Computed values

DFT-HSE06 run on KNdS2 (space group R-3m), Cl on S's site (remark: 4f levels left out) finished: (+/0) CTL above the VBM = 3.07 eV, (+/0) CTL below the CBM = 0.06 eV